Computed values

crystal  space group  system  method  remark  result
ZnTe (zinc telluride)  -  complex of a missing Te atom and Al substituting for Zn  r²SCAN  the host may rearrange around Al_Zn–v_Te(0); Al_Zn–v_Te can rearrange into a lower defect  metastable transition level above valence band (+1/0) 1.21 eV
4H-silicon carbide  -  complex of an interstitial O atom and S substituting for C  HSE  -  metastable transition level above valence band (+1/0) 0.53 eV; metastable transition level below conduction band (+1/0) 2.61 eV
monoclinic zirconia  P21/c  complex of Ta substituting for Zr and N substituting for O  HSE  N_O–Ta_Zr(+6) may not be converged  metastable transition level above valence band (+7/+6) 0.20 eV; metastable transition level below conduction band (+7/+6) 5.00 eV
m-hafnium oxide  -  complex of a missing Hf atom and S substituting for O  HSE  S_O–v_Hf can rearrange into a lower defect  metastable transition level above valence band (+3/+2) 0.41 eV; metastable transition level below conduction band (+3/+2) 5.28 eV; metastable transition level above valence band (+2/+1) 4.32 eV; metastable transition level below conduction band (+2/+1) 1.37 eV; metastable transition level above valence band (-1/-2) 2.93 eV; metastable transition level below conduction band (-1/-2) 2.76 eV